(1 1 1)-oriented C₉H₉ClCuN₅ surface (space group P1̄, No. 2), outermost layer H, subsurface CHCl / r2SCAN+rVV10 / outer atoms move out from slab middle (H) 0.19 Å
LiNi₂P₂ (space group I4/mmm, No. 139), (001) in-plane biaxial strain of +1.5% / SG4 / density of states within about 0.2 eV of the Fermi level 0.492 states/eV per atom / energy relative to the unstrained cell 3.135 meV/atom / mean in-plane stress, positive in tension 2.854 GPa
CoNi (space group I41/amd) / r2SCAN meta-GGA / electrons per atom (filled shells, Co 3d) 7.7 / band centre from the Fermi level (filled shells, Co 3d) -2.98 eV / electrons per atom (filled shells, Ni 3d) 8.8 / band centre from the Fermi level (filled shells, Ni 3d) -2.40 eV
Sr₂InRuO₆ (space group P2₁/c, No. 14), calculated at 600 K / r2SCAN meta-GGA / cubic forces at classical thermal displacements percent of harmonic 22 / four phonon percent of heat carrying phonons scattering 17 / tunnelling percent of conductivity 32
Ca₂Zr₇O₁₆ (space group R3̄, No. 148), neutral vacant Zr site (Va_Zr), 18f (0.0, 0.37, 0.89), under zirconium-rich growth conditions / r2SCAN meta-GGA / change of net moment 0.0 μB
InTi₃N₂ (space group P6₃/mmc, No. 194) / r2SCAN meta-GGA / formation energy -1.45 eV/atom
cristobalite-like boron orthophosphate, Si-for-B substitution (Si_B), defect formation energy minimized over growth conditions / r2SCAN with HSE06 band edges / formation energy with Fermi level at valence band top (charge +1) -3.65 eV / formation energy with Fermi level at valence band top (charge 0) 3.62 eV / formation energy with Fermi level at valence band top (charge -1) 9.54 eV / formation energy with Fermi level at valence band top (charge -2) 17.86 eV / formation energy with Fermi level at valence band top (charge -3) 26.91 eV
GaTeSe₂ (space group P1, No. 1) / r2SCAN+rVV10 / mean Bader charge (Ga) 1.01 e / mean Bader charge (Te) 0.21 e / mean Bader charge (Se) -0.61 e
Sr₂MnCl₆ (space group P2₁/c, No. 14) / r2SCAN+U+rVV10 / formation energy -2.45 eV/atom
Cr₅GeB₂ (space group I4/mcm, No. 140) / r2SCAN meta-GGA / plasma frequency 1.24 eV / rms Fermi velocity 1.75 ×10⁵ m/s / resistivity times mean free path 63.0 ×10⁻¹⁶ Ω m² / lowest plasma frequency 1.12 eV / highest plasma frequency 1.29 eV / resistivity times mean free path along best axis 59.2 ×10⁻¹⁶ Ω m²
Ti2Si (space group I4/mcm) / r2SCAN meta-GGA / vibrational free energy (50 K) 50 meV/atom / vibrational free energy (100 K) 49 meV/atom / vibrational free energy (200 K) 40 meV/atom / vibrational free energy (298 K) 22 meV/atom / vibrational free energy (600 K) -74 meV/atom / vibrational free energy (1000 K) -258 meV/atom
rhombohedral perovskite LaCuO₃, (0001) in-plane biaxial strain of +0.5% / v2-sregTM / density of states within about 0.2 eV of the Fermi level 0.266 states/eV per atom